DFT results

PBE run on SiB2O5 (I-4, tetragonal) finished: density = 1.07 g/cm³, energy above competing phases = 23 meV/atom, cohesive energy = 6.59 eV/atom
r2SCAN run on Sr2FeInO5 (Ima2, orthorhombic) finished: density = 5.57 g/cm³, energy above competing phases = 63 meV/atom, cohesive energy = 5.11 eV/atom
PBE run on orthorhombic CaHfO3 (Pnma, orthorhombic) finished: density = 6.81 g/cm³, energy above competing phases = -34 meV/atom, cohesive energy = 6.88 eV/atom
PBEsol run on ZrVCo (Pnma, orthorhombic) finished: density = 7.39 g/cm³, states at Fermi level = 0.89 per eV per atom